compound  symmetry  system  theory  remark  result
4H-SiC  P63mc  interstitial N next to interstitial N  hybrid DFT (HSE06)  N_i can rearrange into a lower defect  E_bind for EF at the CBM (positive means attraction) 0.96 eV; E_bind for neutral defects (positive means attraction) 2.42 eV
baddeleyite-type HfO2  -  Ca at the Hf position next to Sn at the Hf position  DFT (r2SCAN)  the host may rearrange around Ca_Hf–Sn_Hf(0); the host may rearrange around Ca_Hf(0)  E_bind for (Ca_Hf–Sn_Hf)⁰ formed from Ca_Hf⁰ + Sn_Hf⁰ (positive means attraction) 0.29 eV
alpha-quartz GeO2  P3_121, #152  oxygen divacancy  hybrid DFT (HSE06)  v_O–v_O(+4) may not be converged  E_bind for Fermi level at the host's own trapped hole's level (positive means attraction) 0.07 eV
cubic Sc2O3  Ia-3, #206  oxygen–scandium divacancy  hybrid DFT (HSE06)  -  E_bind for EF at midgap (positive means attraction) 2.56 eV; E_bind for EF at the CBM (positive means attraction) -0.09 eV; E_bind for neutral defects (positive means attraction) 6.24 eV
C  Fd-3m  N on C's site next to interstitial H  DFT (r2SCAN)  -  E_bind for (N_C–H_i)⁺¹ formed from N_C⁺¹ + H_i⁰ (positive means attraction) 1.28 eV; E_bind for (N_C–H_i)⁰ formed from N_C⁰ + H_i⁰ (positive means attraction) 3.66 eV
2H-WSe2  P63/mmc  Cl on Se's site next to a vacancy of W  DFT (r2SCAN)  -  E_bind for (Cl_Se–Va_W)⁰ formed from Cl_Se⁺¹ + Va_W⁻¹ (positive means attraction) 1.61 eV; E_bind for (Cl_Se–Va_W)⁻¹ formed from Cl_Se⁺¹ + Va_W⁻² (positive means attraction) 1.99 eV
diamond cubic Si  Fd-3m, #227  P substitutional next to a Si interstitial  hybrid DFT (HSE06)  P_Si–Si_i(+1) has rearranged away from the named sites  E_bind for EF at the VBM (positive means attraction) -0.63 eV
wurtzite GaN  P63mc  B on Ga's site next to Fe on Ga's site  hybrid DFT (HSE06)  -  E_bind for (B_Ga–Fe_Ga)⁺¹ formed from B_Ga⁺¹ + Fe_Ga⁰ (positive means attraction) 0.22 eV; E_bind for (B_Ga–Fe_Ga)⁰ formed from B_Ga⁰ + Fe_Ga⁰ (positive means attraction) 0.03 eV; E_bind for (B_Ga–Fe_Ga)⁻¹ formed from B_Ga⁰ + Fe_Ga⁻¹ (positive means attraction) 0.19 eV
α-quartz SiO2  P3221  Al on Si's site next to N on O's site  DFT (r2SCAN)  -  E_bind for (Al_Si–N_O)⁺¹ formed from Al_Si⁰ + N_O⁺¹ (positive means attraction) 1.12 eV; E_bind for (Al_Si–N_O)⁰ formed from Al_Si⁰ + N_O⁰ (positive means attraction) 1.19 eV; E_bind for (Al_Si–N_O)⁻¹ formed from Al_Si⁻¹ + N_O⁰ (positive means attraction) -0.20 eV; E_bind for (Al_Si–N_O)⁻² formed from Al_Si⁻¹ + N_O⁻¹ (positive means attraction) -2.02 eV
monoclinic Ga2O3  -  Mg at the Ga position next to S at the O position  PBE0  -  E_bind for (Mg_Ga–S_O)⁺¹ formed from Mg_Ga⁻¹ + S_O⁺² (positive means attraction) 0.89 eV; E_bind for (Mg_Ga–S_O)⁻¹ formed from Mg_Ga⁻¹ + S_O⁰ (positive means attraction) -0.09 eV
HfZrO4  Pc  Sc on Hf's site next to Y on Zr's site, an ordered alloy  DFT (r2SCAN)  the host may rearrange around Sc_Hf–Y_Zr(+1); the host may rearrange around Sc_Hf(+1)  E_bind for (Sc_Hf–Y_Zr)⁺¹ formed from Sc_Hf⁺¹ + Y_Zr⁰ (positive means attraction) 0.36 eV
beta-Si3N4  -  Al at the Si position next to an O interstitial defect  PBE0  -  E_bind for (Al_Si–O_i)⁺¹ formed from Al_Si⁰ + O_i⁺¹ (positive means attraction) 0.49 eV; E_bind for (Al_Si–O_i)⁰ formed from Al_Si⁰ + O_i⁰ (positive means attraction) 0.52 eV; E_bind for (Al_Si–O_i)⁻¹ formed from Al_Si⁻¹ + O_i⁰ (positive means attraction) 0.40 eV
c-BAs  -  Si at the B position next to Si at the B position  DFT (r2SCAN)  -  E_bind for (Si_B–Si_B)⁺² formed from Si_B⁺¹ + Si_B⁺¹ (positive means attraction) -0.46 eV
cubic In2O3  -  F at the O position next to Sn at the In position  PBE0  -  E_bind for (F_O–Sn_In)⁺² formed from F_O⁺¹ + Sn_In⁺¹ (positive means attraction) -0.60 eV
InGaZnO4  P2/m, #10  F at the O position next to W at the In position, chemically ordered alloy  PBE0  -  E_bind for (F_O–W_In)⁺³ formed from F_O⁺¹ + W_In⁺² (positive means attraction) -0.54 eV; E_bind for (F_O–W_In)⁺² formed from F_O⁺¹ + W_In⁺¹ (positive means attraction) -0.37 eV
cubic Y2O3  -  N at the O position next to Si at the Y position  PBE0  N_O–Si_Y(+5) has rearranged away from the named sites; N_O–Si_Y(+5) may not be converged  E_bind for (N_O–Si_Y)⁺⁵ formed from N_O⁺⁴ + Si_Y⁺¹ (positive means attraction) 0.97 eV
hexagonal La2O3  -  Ge at the La position next to Ge at the La position  hybrid DFT (HSE06)  -  E_bind for EF at midgap (positive means attraction) -0.13 eV; E_bind for neutral defects (positive means attraction) 1.97 eV
sinoite (Si2N2O)  -  N on the O site next to O on the N site  hybrid DFT (HSE06)  some electrons of O_N(-3) may be the host's own  E_bind for EF at the CBM (positive means attraction) -0.70 eV
wurtzite ZnO  -  Ag at the Zn position next to a Li interstitial defect  hybrid DFT (HSE06)  -  E_bind for (Ag_Zn–Li_i)⁺¹ formed from Ag_Zn⁰ + Li_i⁺¹ (positive means attraction) 0.31 eV; E_bind for (Ag_Zn–Li_i)⁰ formed from Ag_Zn⁻¹ + Li_i⁺¹ (positive means attraction) 0.83 eV
c-BN  -  Mg at the B position next to a H interstitial defect  PBE0  -  E_bind for (Mg_B–H_i)⁺¹ formed from Mg_B⁰ + H_i⁺¹ (positive means attraction) 1.20 eV; E_bind for (Mg_B–H_i)⁰ formed from Mg_B⁻¹ + H_i⁺¹ (positive means attraction) 1.81 eV; E_bind for (Mg_B–H_i)⁻² formed from Mg_B⁻¹ + H_i⁻¹ (positive means attraction) 0.12 eV
zinc-blende SiGe  F-43m  Sb on Si's site next to interstitial F, an ordered alloy  DFT (r2SCAN)  F_i can rearrange into a lower defect  E_bind for (Sb_Si–F_i)⁰ formed from Sb_Si⁺¹ + F_i⁻¹ (positive means attraction) 0.40 eV
cubic CaF2  -  calcium–fluorine divacancy  hybrid DFT (HSE06)  -  E_bind for EF at midgap (positive means attraction) 1.37 eV; E_bind for EF at the CBM (positive means attraction) -0.83 eV
corundum (Al2O3)  -  Ge at the Al position next to N at the O position  hybrid DFT (HSE06)  Ge_Al–N_O(+4) may not be converged  E_bind for (Ge_Al–N_O)⁺⁴ formed from Ge_Al⁺¹ + N_O⁺³ (positive means attraction) -1.11 eV
rutile SnO2  -  F at the O position next to a vacant Sn site  hybrid DFT (HSE06)  F_O–v_Sn can rearrange into a lower defect; v_Sn can rearrange into a lower defect  E_bind for (F_O–Va_Sn)⁻² formed from F_O⁺¹ + Va_Sn⁻³ (positive means attraction) 2.49 eV
ZnTe  F-43m, #216  P at the Te position next to a vacant Zn site  hybrid DFT (HSE06)  P_Te–v_Zn can rearrange into a lower defect  E_bind for (P_Te–Va_Zn)⁻¹ formed from P_Te⁻¹ + Va_Zn⁰ (positive means attraction) 0.17 eV; E_bind for (P_Te–Va_Zn)⁻² formed from P_Te⁻¹ + Va_Zn⁻¹ (positive means attraction) -0.19 eV; E_bind for (P_Te–Va_Zn)⁻³ formed from P_Te⁻¹ + Va_Zn⁻² (positive means attraction) -1.39 eV
zinc-blende GaAs  F-43m  O on As's site next to Se on As's site  hybrid DFT (HSE06)  -  E_bind for (O_As–Se_As)⁺² formed from O_As⁺¹ + Se_As⁺¹ (positive means attraction) -0.16 eV
cubic CdTe  -  P at the Te position next to a vacant Cd site  hybrid DFT (HSE06)  the host may rearrange around P_Te–v_Cd(+1); P_Te–v_Cd can rearrange into a lower defect; the host may rearrange around P_Te(+1)  E_bind for (P_Te–Va_Cd)⁺¹ formed from P_Te⁺¹ + Va_Cd⁰ (positive means attraction) 1.34 eV
wurtzite BeO  P63mc  B on Be's site next to Li on Be's site  hybrid DFT (HSE06)  -  E_bind for EF at the VBM (positive means attraction) 0.17 eV; E_bind for EF at midgap (positive means attraction) 0.83 eV; E_bind for neutral defects (positive means attraction) 8.04 eV
monoclinic ZrO2  P21/c  F on O's site next to a vacancy of O  hybrid DFT (HSE06)  -  E_bind for Fermi level at the host's own trapped hole's level (positive means attraction) -0.30 eV; E_bind for EF at midgap (positive means attraction) -0.30 eV; E_bind for EF at the CBM (positive means attraction) 0.32 eV; E_bind for neutral defects (positive means attraction) 0.40 eV
zinc-blende InP  F-43m, #216  N at the P position next to S at the P position  DFT (r2SCAN)  -  E_bind for (N_P–S_P)⁺¹ formed from N_P⁰ + S_P⁺¹ (positive means attraction) 0.02 eV
ZrSiO4  I4_1/amd, #141  La at the Zr position next to N at the O position  DFT (r2SCAN)  La_Zr–N_O(+5) may not be converged; the host may rearrange around La_Zr–N_O(+5); N_O(+5) can rearrange into a lower defect; N_O(+5) may not be converged; the host may rearrange around N_O(+5)  E_bind for (La_Zr–N_O)⁺⁵ formed from La_Zr⁰ + N_O⁺⁵ (positive means attraction) 0.38 eV
HfSiO4  I4_1/amd, #141  B at the Si position next to Y at the Hf position  PBE0  -  E_bind for (B_Si–Y_Hf)⁰ formed from B_Si⁺¹ + Y_Hf⁻¹ (positive means attraction) 1.16 eV; E_bind for (B_Si–Y_Hf)⁻¹ formed from B_Si⁰ + Y_Hf⁻¹ (positive means attraction) 0.26 eV; E_bind for (B_Si–Y_Hf)⁻² formed from B_Si⁻¹ + Y_Hf⁻¹ (positive means attraction) -0.19 eV